- Nb<sub>6</sub>TeSe<sub>2</sub> (C2/m, No. 12): r2SCAN+rVV10 DOS at the Fermi level 0.66 per eV per atom
- LaNi<sub>2</sub>Ga<sub>2</sub> (P4/nmm, No. 129): DFT (r2SCAN) DOS at the Fermi level 0.69 per eV per atom
- Ag<sub>2</sub>Ga<sub>5</sub> (C2/m, No. 12): DFT (r2SCAN) DOS at the Fermi level 0.33 per eV per atom
- Sr3Pt2Ga4 (C2/m): DFT (r2SCAN) DOS at the Fermi level 0.53 per eV per atom